Computed values

compound; space group; method; formation enthalpy [eV per atom]
MgZrZnIn; #47; r2SCAN meta-GGA; -0.32